First-principles data

nickel(II) selenate (Cmcm, No. 63), temperature: 300 by HSE06 hybrid DFT → share of the heat-carrying phonons' scattering that is by four-phonon collisions at 300 K by the Boltzmann equation in HSE06 5.2 %, free path beyond which half of the heat is carried at 300 K by the Boltzmann equation in HSE06 27.7 nm
Ca4Al6O12S (I-43m) by HSE06 hybrid DFT → share of the heat-carrying phonons' scattering that is by four-phonon collisions at 300 K by the Boltzmann equation in HSE06 12.8 %